crystal	symmetry	theory	remark	result
orthorhombic Fe2CoNi	#65	EAM (force field)	-	cell volume 90.93 Å³; number of formula units Z 2
rhombohedral ordered Ga0.5Al0.5P	#160	RPBE+D3	-	volume of the conventional unit cell (hexagonal axes) 246.9 Å³; number of atoms in the cell 12
orthorhombic CrCoIr2	#25	DFT (r2SCAN)	-	unit cell volume (4 atoms) 52.00 Å³
monoclinic Al4SbPAs2	#6	GFN1-xTB (tight binding)	-	volume of the unit cell (8 atoms) 178.3 Å³; volume per atom 22.29 Å³
orthorhombic magnesium orthogermanate (Mg2GeO4)	#70	rigid-ion Morse (force field)	-	unit cell volume 659.2 Å³; number of formula units Z 8
orthorhombic LiZnGa	#44	DFT-PBEsol	-	cell volume V 87.30 Å³; number of formula units Z 2
hexagonal HfTaCSb	#187	DFT (r2SCAN)	-	unit cell volume 132.1 Å³; number of formula units Z 2
BaZnS2	Pnma	DFT-PBEsol	-	unit cell volume (Z = 4) 383.7 Å³; volume per atom 23.98 Å³
orthorhombic AuScF4	#65	PBE+D3(BJ)	-	volume of the conventional unit cell (12 atoms) 200.5 Å³
trigonal Sn3PtS4Se4	#156	rVV10	-	volume of the conventional unit cell (Z = 1) 287.3 Å³; volume per atom 23.94 Å³
orthorhombic LiBC7	#47	DFT (r2SCAN)	-	volume of the conventional unit cell 168.8 Å³; number of formula units Z 2
orthorhombic zinc dichloride	-	DFT (LDA)	-	unit cell volume 263.6 Å³; number of formula units Z 4
HfTi2N3	P-3m1	SevenNet-0 (machine-learned potential)	-	unit cell volume 61.95 Å³; number of formula units Z 1
triclinic S2OCl6	#1	r²SCAN+D4	-	cell volume V 258.9 Å³; number of atoms in the cell 9
cubic Ti7WC8	#225	DFT (r2SCAN)	-	cell volume V 647.7 Å³; number of formula units Z 4
trigonal SnMo3S2Se6	#156	r²SCAN+D3(BJ)	-	volume of the conventional unit cell (Z = 1) 250.7 Å³
K2InCrBr6	P21/c	r²SCAN+U+rVV10	-	cell volume V 621.4 Å³; number of formula units Z 2
monoclinic Mg3CdHgSeTe4	#8	MACE-MPA-0 (machine-learned potential)	-	unit cell volume 683.8 Å³; number of formula units Z 2; volume per atom 34.19 Å³
Ni5SnSb	P4/mmm	r²SCAN+SOC	-	volume of the conventional unit cell 97.20 Å³; number of formula units Z 1
tetragonal NbMo2	#139	PET-OMAD-S (machine-learned potential)	-	volume of the conventional unit cell 95.93 Å³; number of formula units Z 2
monoclinic Bi2As2Se3Te3	#6	PBE+D3(BJ)	-	unit-cell volume 277.7 Å³; number of formula units Z 1
Na2CdSnO4	P2/m	DFT (r2SCAN)	-	unit-cell volume (Z = 1) 99.92 Å³
orthorhombic Zr2TiCo3Cu6	#69	EAM (force field)	doubtful: it relaxed to a cell whose proportions differ from the given one's by over 8%	unit cell volume 638.4 Å³; number of atoms in the cell 48
NaAg2NbS4	I-42m	SevenNet-l3i5 (machine-learned potential)	-	cell volume (16 atoms) 408.4 Å³; volume per atom 25.53 Å³